{"compound": "AgInS₂ (silver indium disulfide)", "space_group": "Amm2", "method": "r²SCAN", "unit cell volume (32 atoms) [Å³]": 793.5}
{"compound": "Lu₃SCl₇", "space_group": "P3m1", "method": "HSE06+D3", "conventional cell volume (11 atoms) [Å³]": 295.6, "volume per atom [Å³]": 26.87}
{"compound": "La2FeGaC", "space_group": "P4/mmm", "method": "r²SCAN", "unit cell volume [Å³]": 109.0, "number of formula units Z": 1, "volume per atom [Å³]": 21.80}
{"compound": "BaZrSe₃ (barium zirconium selenide)", "space_group": "R-3", "method": "r2SCAN+rVV10", "unit cell volume (hexagonal axes, Z = 6) [Å³]": 903.3}
{"compound": "Mn₃Si (trimanganese silicide)", "space_group": "I4mm", "method": "r²SCAN", "unit-cell volume (Z = 2) [Å³]": 100.8, "volume per atom [Å³]": 12.60}
{"compound": "SrSn₂Te₃", "space_group": "Immm", "method": "PET-OMat-S (machine-learned potential)", "cell volume (12 atoms) [Å³]": 419.2, "volume per atom [Å³]": 34.93}
{"compound": "Mg2CdZn2Te5", "space_group": "I-4m2", "method": "HSE", "cell volume V [Å³]": 642.5, "number of formula units Z": 2}
{"compound": "Cs₂Au₄CdS₄", "space_group": "Ibam", "method": "GGA-PBE", "conventional cell volume (44 atoms) [Å³]": 1282}